DFT results

We ran the RPA on formation and cohesion (on r2SCAN's orbitals) on zinc metasilicate ilmenite and found that its E$_{coh}$ (RPA) is 5.04 eV/atom and its RPA-calculated E$_{form}$ is -2.46 eV/atom. In experiments on ZnSiO3 (phase not stated), the formation enthalpy is -1260 kJ/mol (298 K).